Computed values

SrInGaF6 (space group P312) by r2SCAN → Sr-site Vzz 9.37 ×10²¹ V/m², ηQ(Sr) 0.00, Sr NQCC (absolute value) 69.1 MHz, highest-frequency Sr NQR line 11.5 MHz, In-site Vzz -0.41 ×10²¹ V/m², ηQ(In) 0.00
orthorhombic Ge1 Rh5 Sn2 (space group Pbam, no. 55) by r2SCAN → Sn-site Vzz 11.1 ×10²¹ V/m², ηQ(Sn) 0.29, Ge-site Vzz 9.11 ×10²¹ V/m², ηQ(Ge) 0.42, Ge NQCC (absolute value) 43.2 MHz, highest-frequency Ge NQR line 7.09 MHz
rhombohedral As1 Cl1 Cu1 (space group R-3m, no. 166) by r2SCAN+rVV10 → Cu-site Vzz 3.89 ×10²¹ V/m², ηQ(Cu) 0.00, Cu NQCC (absolute value) 20.7 MHz, highest-frequency Cu NQR line 10.3 MHz, As-site Vzz -14.3 ×10²¹ V/m², ηQ(As) 0.00
tetragonal Bi2 Ce4 Fe1 (space group I4/mmm, no. 139) by r2SCAN+rVV10 → Fe-site Vzz -15.4 ×10²¹ V/m², ηQ(Fe) 0.00, Bi-site Vzz 3.24 ×10²¹ V/m², ηQ(Bi) 0.00, Bi NQCC (absolute value) 33.1 MHz, highest-frequency Bi NQR line 5.52 MHz
CuGa2Al (space group P21/m) by r2SCAN → Cu-site Vzz -0.26 ×10²¹ V/m², ηQ(Cu) 0.93, Cu NQCC (absolute value) 1.40 MHz, highest-frequency Cu NQR line 0.795 MHz, Ga-site Vzz -2.64 ×10²¹ V/m², ηQ(Ga) 0.11
rhombohedral Pd3 Se2 (space group R32, no. 155) by r2SCAN → Se-site Vzz 2.44 ×10²¹ V/m², ηQ(Se) 0.00
Zr3Ag2 (space group I4/mmm) by r2SCAN → Ag-site Vzz -4.47 ×10²¹ V/m², ηQ(Ag) 0.00
monoclinic La6 S2 Se3 Si1 (space group C2/m, no. 12) by r2SCAN+rVV10 → Si-site Vzz 0.25 ×10²¹ V/m², ηQ(Si) 0.39, S-site Vzz -0.48 ×10²¹ V/m², ηQ(S) 0.35, S NQCC (absolute value) 0.804 MHz, highest-frequency S NQR line 0.410 MHz
orthorhombic Fe1 La1 Ru1 (space group Imma, no. 74) by r2SCAN → La-site Vzz -7.52 ×10²¹ V/m², ηQ(La) 0.62, La NQCC (absolute value) 37.5 MHz, highest-frequency La NQR line 7.70 MHz, Fe-site Vzz -5.21 ×10²¹ V/m², ηQ(Fe) 0.60
monoclinic CuH10C10P2O2I (space group C2, no. 5) by r2SCAN+rVV10 → O-site Vzz 15.1 ×10²¹ V/m², ηQ(O) 0.81, O NQCC (absolute value) 9.35 MHz, highest-frequency O NQR line 2.55 MHz, I-site Vzz -14.7 ×10²¹ V/m², ηQ(I) 0.54
tetragonal Ir4 Sc5 Sn1 (space group P4/mmm, no. 123) by r2SCAN → Sn-site Vzz -18.0 ×10²¹ V/m², ηQ(Sn) 0.00
monoclinic Br1 Cl1 Cs1 Cu2 I1 (space group P2_1/m, no. 11) by r2SCAN+rVV10 → Cs-site Vzz 2.34 ×10²¹ V/m², ηQ(Cs) 0.95, Cs NQCC (absolute value) 0.194 MHz, highest-frequency Cs NQR line 0.038 MHz, Cu-site Vzz -2.41 ×10²¹ V/m², ηQ(Cu) 0.83
monoclinic Cu3 Mg9 Sr1 (space group C2/m, no. 12) by r2SCAN → Sr-site Vzz 1.25 ×10²¹ V/m², ηQ(Sr) 0.87, Sr NQCC (absolute value) 9.21 MHz, highest-frequency Sr NQR line 1.44 MHz
rhombohedral Al1 Ca1 Cu1 Zn1 (space group R3m, no. 160) by r2SCAN → Ca-site Vzz -2.24 ×10²¹ V/m², ηQ(Ca) 0.00, Ca NQCC (absolute value) 2.21 MHz, highest-frequency Ca NQR line 0.474 MHz, Cu-site Vzz 3.98 ×10²¹ V/m², ηQ(Cu) 0.00
trigonal Cl6 Rb1 Sr1 Tl1 (space group P-31c, no. 163) by r2SCAN+rVV10 → Rb-site Vzz 0.24 ×10²¹ V/m², ηQ(Rb) 0.00, Rb NQCC (absolute value) 0.762 MHz, highest-frequency Rb NQR line 0.381 MHz, Tl-site Vzz -0.71 ×10²¹ V/m², ηQ(Tl) 0.00
orthorhombic Ag1 Al1 Au1 (space group Cmcm, no. 63) by r2SCAN → Ag-site Vzz 3.51 ×10²¹ V/m², ηQ(Ag) 0.37, Al-site Vzz -0.45 ×10²¹ V/m², ηQ(Al) 0.90, Al NQCC (absolute value) 1.60 MHz, highest-frequency Al NQR line 0.430 MHz
hexagonal Al3 Au1 Rh2 Zr3 (space group P-62m, no. 189) by r2SCAN → Zr-site Vzz 5.26 ×10²¹ V/m², ηQ(Zr) 0.16, Zr NQCC (absolute value) 22.4 MHz, highest-frequency Zr NQR line 6.67 MHz, Rh-site Vzz 18.6 ×10²¹ V/m², ηQ(Rh) 0.00
orthorhombic In1 Ir6 Sc5 (space group Immm, no. 71) by r2SCAN → In-site Vzz 1.06 ×10²¹ V/m², ηQ(In) 0.82, In NQCC (absolute value) 19.8 MHz, highest-frequency In NQR line 3.11 MHz
monoclinic Hf3 Sb2 Zr2 (space group C2/m, no. 12) by r2SCAN → Zr-site Vzz 6.17 ×10²¹ V/m², ηQ(Zr) 0.58, Zr NQCC (absolute value) 26.3 MHz, highest-frequency Zr NQR line 7.45 MHz, Sb-site Vzz 8.20 ×10²¹ V/m², ηQ(Sb) 0.47
tetragonal In1 Ir2 Y5 (space group I4/mcm, no. 140) by r2SCAN → In-site Vzz -1.10 ×10²¹ V/m², ηQ(In) 0.00, In NQCC (absolute value) 20.4 MHz, highest-frequency In NQR line 3.41 MHz
Sr2Rh2Ga (space group C2/c) by r2SCAN → Ga-site Vzz -7.31 ×10²¹ V/m², ηQ(Ga) 0.81, Ga NQCC (absolute value) 30.2 MHz, highest-frequency Ga NQR line 16.7 MHz
Zr2InC MAX phase (space group P63/mmc) by r2SCAN → Zr-site Vzz 4.67 ×10²¹ V/m², ηQ(Zr) 0.00, Zr NQCC (absolute value) 19.9 MHz, highest-frequency Zr NQR line 5.96 MHz, In-site Vzz -27.1 ×10²¹ V/m², ηQ(In) 0.00
tetragonal Al4 Ba2 Ge3 Zn1 (space group P-4m2, no. 115) by r2SCAN → Ba-site Vzz -2.00 ×10²¹ V/m², ηQ(Ba) 0.18, Ba NQCC (absolute value) 11.4 MHz, highest-frequency Ba NQR line 5.75 MHz, Zn-site Vzz -4.89 ×10²¹ V/m², ηQ(Zn) 0.00
tetragonal Co1 Fe2 Pt9 (space group P4/mmm, no. 123) by r2SCAN → Fe-site Vzz 1.29 ×10²¹ V/m², ηQ(Fe) 0.42, Co-site Vzz -2.43 ×10²¹ V/m², Co NQCC (absolute value) 24.7 MHz, highest-frequency Co NQR line 5.23 MHz
trigonal Pd1 Ti1 Zn1 (space group P-3m1, no. 164) by r2SCAN → Ti-site Vzz 1.40 ×10²¹ V/m², ηQ(Ti) 0.00, Ti NQCC (absolute value) 8.38 MHz, highest-frequency Ti NQR line 1.80 MHz, Pd-site Vzz 1.32 ×10²¹ V/m², ηQ(Pd) 0.00
tetragonal Ca1 Ga2 In2 (space group I4/mmm, no. 139) by r2SCAN → Ca-site Vzz 0.66 ×10²¹ V/m², ηQ(Ca) 0.00, Ca NQCC (absolute value) 0.653 MHz, highest-frequency Ca NQR line 0.140 MHz, In-site Vzz -8.37 ×10²¹ V/m², ηQ(In) 0.00
GaSnAsO6 (space group P-31c) by r2SCAN → Ga-site Vzz 2.34 ×10²¹ V/m², ηQ(Ga) 0.00, Ga NQCC (absolute value) 9.68 MHz, highest-frequency Ga NQR line 4.84 MHz, Sn-site Vzz -1.79 ×10²¹ V/m², ηQ(Sn) 0.00
tetragonal C1 Ir1 Y1 (space group P4_2/mmc, no. 131) by r2SCAN → Y-site Vzz 0.47 ×10²¹ V/m², ηQ(Y) 0.00, C-site Vzz -4.20 ×10²¹ V/m², ηQ(C) 0.07
tetragonal In1 Ru4 Sn6 (space group I-42m, no. 121) by r2SCAN → Ru-site Vzz 10.4 ×10²¹ V/m², ηQ(Ru) 0.27, Ru NQCC (absolute value) 115 MHz, highest-frequency Ru NQR line 34.1 MHz, In-site Vzz 11.6 ×10²¹ V/m², ηQ(In) 0.00
cubic Ce1 O8 Sr6 (space group Fm-3m, no. 225) by r2SCAN → Sr-site Vzz 4.93 ×10²¹ V/m², ηQ(Sr) 0.74, Sr NQCC (absolute value) 36.4 MHz, highest-frequency Sr NQR line 5.79 MHz, Ce-site Vzz 0.00 ×10²¹ V/m²
NaHgScCl6 (space group P-31c) by r2SCAN+rVV10 → Na-site Vzz 0.00 ×10²¹ V/m², Sc-site Vzz -0.134 ×10²¹ V/m², ηQ(Sc) 0.00, Sc NQCC (absolute value) 0.713 MHz, highest-frequency Sc NQR line 0.153 MHz, Cl-site Vzz -8.07 ×10²¹ V/m²
tetragonal Al16 Ir3 Sc4 (space group P4/mmm, no. 123) by r2SCAN → Sc-site Vzz 1.24 ×10²¹ V/m², ηQ(Sc) 0.89, Sc NQCC (absolute value) 6.59 MHz, highest-frequency Sc NQR line 1.29 MHz